First-principles data

Task: estimate the r2SCAN result for Y3AlSe6 (Cmc21).
Answer: total spin moment 0.00 μB/formula unit

Task: estimate the r2SCAN result for Ba2Sc2O5 (I4_122).
Answer: total spin moment 0.00 μB/formula unit

Task: estimate the r2SCAN+rVV10 result for KNa2Cu3Sb2 (R-3m).
Answer: total spin moment 0.00 μB/formula unit

Q: What does r2SCAN give for FeRuO4 (P21/c)?
A: The total spin moment is 0.00 μB/formula unit.

Task: estimate the PBE result for CaFeF5 (C2/c).
Answer: total spin moment 0.00 μB/formula unit

Q: What does r2SCANh give for Al6C3N2 (R-3m)?
A: The total spin moment is 0.00 μB/formula unit.

Task: estimate the r2SCAN result for K3Bi2(AsO4)3 (C2/c).
Answer: total spin moment 0.00 μB/formula unit

Task: estimate the r2SCAN+rVV10 result for CsBrCl3 (I4/mmm).
Answer: total spin moment 0.00 μB/formula unit

Q: What does r2SCAN give for In7B6Se6 (R-3)?
A: The total spin moment is 0.00 μB/formula unit.

Q: What does r2SCAN+rVV10 give for CoNbTe2 (P2_1/c)?
A: The total spin moment is 0.00 μB/formula unit.

Q: What does r2SCAN give for RbSbS2 (C2/c)?
A: The total spin moment is 0.00 μB/formula unit.

Task: estimate the optB86b-vdW+U result for Rb2MnI4 (I4/mmm).
Answer: total spin moment 0.00 μB/formula unit